## HfVCu₂Ge₄ (P4mm, No. 99)
r2SCAN results
Cu–Ge nearest-neighbor distance: 2.45 Å
Ge–Ge nearest-neighbor distance: 2.60 Å
V–Ge nearest-neighbor distance: 2.66 Å
Hf–Ge nearest-neighbor distance: 2.73 Å

## rock-salt GeSe (Fm-3m, No. 225), free carriers (electrons)
HSE06+SOC results
peak τ-scaled power factor σS²/τ at 300 K under the constraint abs(S) ≥ 100 μV K⁻¹: 9.4 ×10¹⁰ W/(m K² s)
peak τ-scaled power factor σS²/τ at 600 K under the constraint abs(S) ≥ 100 μV K⁻¹: 73 ×10¹⁰ W/(m K² s)